Calculated properties

Within r2SCAN+rVV10, o'-P2O5 (Pnma) is found to have a hole effective mass along the b axis of 1.3 m_e, a m*$_{h}$,a of 18 m_e and a hole effective mass along c of 19 m_e.

C$_{18}$H$_{20}$O$_{4}$ (No. 2) was studied in r2SCAN+rVV10, where its hole effective mass at 2 degrees from the crystallographic a direction equals 2.0 m_e, its effective mass of holes at 21° to the b-axis equals 7.1 m_e and its hole effective mass at 19 degrees from the direction perpendicular to the ab plane equals 15 m_e.